Computed values

- Au6GaGe [#2]: r²SCAN shortest Au–Ga distance 2.56 angstrom, shortest Au–Ge distance 2.57 angstrom
- Li2TiVO4 [#10]: r2SCAN+U shortest Ti–O distance 1.97 angstrom, shortest Li–O distance 2.06 angstrom, shortest V–O distance 2.07 angstrom
- ScNiIrSn [#216]: r²SCAN shortest Ir–Sn distance 2.75 angstrom, shortest Sc–Ni distance 2.75 angstrom
- SrPd5Ag7 [#44]: r²SCAN shortest Pd–Ag distance 2.70 angstrom, shortest Pd–Pd distance 2.70 angstrom, shortest Ag–Ag distance 2.77 angstrom, shortest Sr–Ag distance 3.20 angstrom